Computed values

According to DFT (r2SCAN), IrSbS in No. 29 has a constant-volume heat capacity (Cv, 50 K) of 14.1 J/(mol K), a constant-volume heat capacity (Cv, 100 K) of 38.4 J/(mol K), a constant-volume heat capacity (Cv, 200 K) of 60.6 J/(mol K), a constant-volume heat capacity (Cv, 298 K) of 67.8 J/(mol K), a constant-volume heat capacity (Cv, 600 K) of 72.9 J/(mol K) and a constant-volume heat capacity (Cv, 1000 K) of 74.1 J/(mol K). As measured, TaN (phase not stated) has a linear thermal expansion coefficient of 3.6 10⁻⁶/K (300 to 973 K), a heat capacity of 42.09 J/(mol K) (298.15 K) and a standard entropy of 41.8 J/(mol K) (single crystal, 298 K). At the DFT (r2SCAN) level, WC-type tantalum mononitride (TaN) shows a mean linear expansion coefficient α at room temperature of 4.181 ppm/K, a Grüneisen coefficient at a temperature of 300 K of 1.581, a molar heat capacity at constant pressure and 300 K of 37.40 J/(mol K) and a standard entropy at 298.15 K of 34.12 J/(mol K). At the r2SCAN+U level, CrTiO3 in P1 shows a phonon entropy at 50 K of 1.5 J/(mol K), a phonon entropy at 100 K of 10.5 J/(mol K), a phonon entropy at 200 K of 42.0 J/(mol K), a phonon entropy at 298 K of 74.0 J/(mol K), a phonon entropy at 600 K of 147.5 J/(mol K) and a phonon entropy at 1000 K of 208.0 J/(mol K). In the lab, VSi2 (P6222) shows a Sommerfeld coefficient of 6.06 mJ/(mol K²) (low-temperature specific heat). According to PBEsol+DMFT, C40 vanadium disilicide (VSi2) has a Sommerfeld constant of 6.906 mJ/(mol K²). At the PBEsol+DMFT level, a (0 0 1) slab of CaNiSi2 in No. 63 (slab thickness = 3.9 Å) shows a Sommerfeld constant of 8.232 mJ/(mol K²). At the DFT (r2SCAN) level, HfMnP in P-62m shows a formation energy relative to the convex hull of 39 meV per atom, a cohesion energy of 5.33 eV atom⁻¹, an electronic density of states at the Fermi level N(EF) of 0.43 per eV per atom, a bare linear specific-heat coefficient γb of 3.00 mJ/(mol K²), a ρ_calc of 10.13 g/cc and an energy of formation including the spin-orbit interaction of -1.005 eV atom⁻¹. At the PBEsol+DMFT level, MoSbBi in No. 139 shows a Sommerfeld constant of 3.978 mJ/(mol K²). At the PBEsol+DMFT level, TaTiN in No. 157 shows a Sommerfeld constant of 2.436 mJ/(mol K²).